Calculated properties

- NiW3 [Fm-3m]: LDA cell volume V 227.0 Å³, number of atoms in the cell 16, volume per atom 14.19 Å³
- Cs₂HgF₄ [I4/mmm]: GGA-PBEsol unit cell volume 309.3 Å³, number of formula units Z 2, volume per atom 22.09 Å³
- L11 PtCu: MEAM (force field) volume of the conventional unit cell (hexagonal axes) 82.91 Å³, number of formula units Z 3
- In₂YAlN₄ [Ama2]: PET-OMat-S+D3(BJ) (machine-learned potential) unit-cell volume 472.5 Å³, number of formula units Z 4